DFT results

- Re2MoTe6 (C2/m), under 6 GPa pressure: rev-vdW-DF2 mean atomic volume 22.3 Å³/atom
- Sr2FePdO6 (R-3): r2SCAN+U ρλ figure of merit along the worst transport axis 48.8 ×10⁻¹⁶ Ω m², current spin polarization -99 %